Calculated properties

DFT-r2SCAN predicts that Hf6CuSn2 (space group P-62m) has a ρλ figure of merit along the worst transport axis of 45.3 ×10⁻¹⁶ Ω m².